First-principles data

When rhombohedral B2CaO6Pt (R-3, no. 148) (calculated at 300 K) is calculated with r2SCAN, the a-axis κph within one 100 nm crystallite is 11 W/(m·K), the lattice thermal conductivity along the b axis within a single 100 nm grain is 11 W/(m·K) and the c-axis lattice thermal conductivity of a single 100 nm grain is 4.0 W/(m·K).
We ran r2SCAN+U on rhombohedral NiO3Sn (R-3, no. 148) (calculated at 600 K) and found that its a-axis κph within one 100 nm crystallite is 4.2 W/(m·K), its lattice thermal conductivity along the b axis within a single 100 nm grain is 4.2 W/(m·K) and its c-axis lattice thermal conductivity of a single 100 nm grain is 4.0 W/(m·K).
We ran r2SCAN on monoclinic CdO7S2 (P21/c, no. 14) (calculated at 300 K) and found that its lattice thermal conductivity along the b axis within a single 100 nm grain is 0.76 W/(m·K).
We ran r2SCAN on Sr6CuRu2O12 (C2/m) (at 300 K) and found that its a-axis κph within one 100 nm crystallite is 1.8 W/(m·K), its lattice thermal conductivity along the b axis within a single 100 nm grain is 2.3 W/(m·K) and its c-axis lattice thermal conductivity of a single 100 nm grain is 2.0 W/(m·K).
We ran r2SCAN+U on SrCo2V2O8 (I41cd) (at 300 K) and found that its a-axis κph within one 100 nm crystallite is 1.4 W/(m·K), its lattice thermal conductivity along the b axis within a single 100 nm grain is 1.4 W/(m·K) and its c-axis lattice thermal conductivity of a single 100 nm grain is 1.8 W/(m·K).
We ran r2SCAN on CaAu2F8 (P4/mcc) (at 300 K) and found that its a-axis κph within one 100 nm crystallite is 1.1 W/(m·K), its lattice thermal conductivity along the b axis within a single 100 nm grain is 1.1 W/(m·K) and its c-axis lattice thermal conductivity of a single 100 nm grain is 1.6 W/(m·K).
When monoclinic F5Mn3O (C2/m, no. 12) (calculated at 600 K) is calculated with r2SCAN+U, the a-axis κph within one 100 nm crystallite is 2.6 W/(m·K), the lattice thermal conductivity along the b axis within a single 100 nm grain is 2.1 W/(m·K) and the c-axis lattice thermal conductivity of a single 100 nm grain is 2.2 W/(m·K).
We ran r2SCAN+rVV10 on K2S3 (Cmc21) (at 300 K) and found that its a-axis κph within one 100 nm crystallite is 1.1 W/(m·K), its lattice thermal conductivity along the b axis within a single 100 nm grain is 1.1 W/(m·K) and its c-axis lattice thermal conductivity of a single 100 nm grain is 0.87 W/(m·K).
We ran r2SCAN on monoclinic I2MgO6 (P21, no. 4) (calculated at 300 K) and found that its a-axis κph within one 100 nm crystallite is 2.2 W/(m·K), its lattice thermal conductivity along the b axis within a single 100 nm grain is 1.2 W/(m·K) and its c-axis lattice thermal conductivity of a single 100 nm grain is 2.1 W/(m·K).
When BaFe2(P2O7)2 (C2/c) (at 300 K) is calculated with r2SCAN+U, the a-axis κph within one 100 nm crystallite is 1.6 W/(m·K), the lattice thermal conductivity along the b axis within a single 100 nm grain is 1.1 W/(m·K) and the c-axis lattice thermal conductivity of a single 100 nm grain is 1.6 W/(m·K).
When hexagonal AlMnNd3S7 (P63, no. 173) (calculated at 300 K) is calculated with r2SCAN, the a-axis κph within one 100 nm crystallite is 1.1 W/(m·K), the lattice thermal conductivity along the b axis within a single 100 nm grain is 1.1 W/(m·K) and the c-axis lattice thermal conductivity of a single 100 nm grain is 1.7 W/(m·K).
We ran r2SCAN on monoclinic KS4SiY (P21, no. 4) (calculated at 300 K) and found that its a-axis κph within one 100 nm crystallite is 1.2 W/(m·K), its lattice thermal conductivity along the b axis within a single 100 nm grain is 1.2 W/(m·K) and its c-axis lattice thermal conductivity of a single 100 nm grain is 0.52 W/(m·K).